Si3C2Ge [Imm2]
functional: HSEsol+SOC
cell volume V: 154.4 Å³
number of formula units Z: 2

Ti₄AlGaC₂ [P-6m2]
functional: LAK
cell volume V: 112.7 Å³
number of formula units Z: 1